Computed values

- Ba2AgSn2 in C2/m: DFT (r2SCAN) unit-cell volume (20 atoms) 704.8 Å³
- RhAsSe in P213: DFT (r2SCAN) unit-cell volume (Z = 4) 212.7 Å³, volume per atom 17.72 Å³
- tetragonal Cu4 Lu1 in I4/m, no. 87: HSE03 volume of the unit cell (Z = 2) 149.2 Å³
- tetragonal Ce2 H2 Sn1 in I4/mmm, no. 139: DFT (r2SCAN) conventional cell volume (10 atoms) 195.2 Å³, volume per atom 19.52 Å³
- Mn3O4 in I41/amd: DFT (PBE) unit-cell volume 316.7 Å³, number of formula units Z 4
- tetragonal Al1 La1 O3 in I4/mcm, no. 140: PBE+D3 unit cell volume (20 atoms) 220.0 Å³, volume per atom 11.00 Å³
- cubic As1 Ca1 Li1 in F-43m, no. 216: hybrid DFT (HSE06) conventional cell volume 247.4 Å³, number of formula units Z 4, volume per atom 20.62 Å³
- trigonal Cu37 Ga9 Si6 in P3, no. 143: DFT (r2SCAN) conventional cell volume 642.2 Å³, number of atoms in the cell 52, volume per atom 12.35 Å³
- trigonal Bi1 F5 Hg1 in P3m1, no. 156: DFT (r2SCAN) unit cell volume (7 atoms) 101.4 Å³
- monoclinic Fe3 Ni7 in C2/m, no. 12: MACE-MPA-0 (machine-learned potential) conventional cell volume (20 atoms) 224.7 Å³
- orthorhombic Cr2 Er1 Fe10 in Immm, no. 71: DFT (PBE) unit-cell volume (26 atoms) 325.8 Å³
- orthorhombic Al6 Cu6 Hf1 in Immm, no. 71: DFT (r2SCAN) unit-cell volume 357.2 Å³, number of formula units Z 2
- orthorhombic Co2 Cs2 O5 in Cmc2_1, no. 36: r²SCAN+U unit cell volume 750.6 Å³, number of formula units Z 4, volume per atom 20.85 Å³
- Ir2ZnGa in P4/mmm: DFT (PBEsol) unit cell volume 54.03 Å³, number of atoms in the cell 4, volume per atom 13.51 Å³
- tetragonal C5 Cr1 Ti4 in I4/m, no. 87: DFT (r2SCAN) volume of the conventional unit cell (20 atoms) 197.0 Å³
- monoclinic As3 Ga1 In4 Sb2 in Cm, no. 8: DFT (r2SCAN) volume of the unit cell (20 atoms) 595.1 Å³